DFT results

ordered Ge0.75Si0.25O2 (#154), evaluated at temperature T = 300 K | r2SCAN meta-GGA | κ_L,a 3.5 W m-1 K-1 | κ_L along b 3.5 W m-1 K-1 | LTC along the c-axis 8.8 W m-1 K-1